Calculated properties

crystal	space group	theory	result
intermetallic Cr2Ni6Rh	#69	DFT-r2SCAN	shortest Ni–Ni bond length 2.44 Å; nearest-neighbour Cr–Rh distance 2.52 Å
aluminium vanadate	#82	DFT-r2SCAN	nearest-neighbour V–O distance 1.70 Å; nearest-neighbour Al–O distance 1.75 Å